When TiAuIn intermetallic in F4̄3m is calculated with mBJ, the hole effective mass (harmonic mean over directions) is 1.024 m_0. When the scandium yttrium aluminum oxide Sc₂YAlO₆ in R3̄ is calculated with mTASK, the hole effective mass (harmonic mean over directions) is 1.570 m_0. We ran DFT (PBEsol) on the scandium indium aluminum nitride Sc₅InAlN₇ in R3m and found that its hole effective mass (harmonic mean over directions) is 0.587 m_0, its arithmetic mean of the Voigt and Reuss shear moduli is 139.8 GPa, its Hill-averaged Young's modulus is 344.2 GPa, its c11 is 419.5 GPa and its c12 is 122.2 GPa. When Al₇P₄SbAs₂ in P1 is calculated with r2SCAN meta-GGA, the hole effective mass (harmonic mean over directions) is 0.337 m_0, the Γ-point frequency of the computational cell's topmost phonon branch is 427.3 cm^-1 and the ΔH_mix relative to Al₇P₄Sb₃ (R3) and Al₇P₄As₃ (R3) is 5.809 meV atom⁻¹.